DFT results

[DFT (r2SCAN)] tetragonal YSc4 (space group I4/mmm, tetragonal): conventional cell volume = 266.0 Å³, number of atoms in the cell = 10, volume per atom = 26.60 Å³